First-principles data

| Crystal | Space group | Theory | Result |
|---|---|---|---|
| V2Mo | Fmmm | the RPA on formation and cohesion (on PBE's orbitals) | cohesive energy by the RPA 5.58 eV per atom; formation energy by the RPA -0.04 eV per atom |
| Heusler Pd2ZrAl | Fm-3m | the RPA on formation and cohesion (on PBEsol's orbitals) | cohesive energy by the RPA 4.91 eV per atom |